Simulation summary

zirconium nickel antimonide (ZrNi2Sb) (P63/mmc) by HSE06 → electronic density of states near the Fermi level (within about 0.2 eV) 0.475 states/eV per atom
strontium selenide (SrSe2) (I4/mcm), conduction electrons by r2SCAN+SOC (remark: The undoped crystal's own electrons and holes change the coefficient by 10 μV/K or more up to 10¹⁸ per cm³ at 900 K, and the second set's often at heavier doping and lower temperature too. Those values hang on the gap, and on giving electrons and holes the same relaxation time. r2SCAN usually makes a gap too narrow. HSE06 gives these bands a gap of 1.47 eV) → Seebeck coefficient S at T = 900 K and doping concentration 1e+18 cm⁻³ -583 uV/K, Seebeck coefficient S at T = 900 K and doping concentration 1e+19 cm⁻³ -556 uV/K, Seebeck coefficient S at T = 900 K and doping concentration 1e+20 cm⁻³ -362 uV/K, Seebeck coefficient S at T = 900 K and doping concentration 1e+21 cm⁻³ -181 uV/K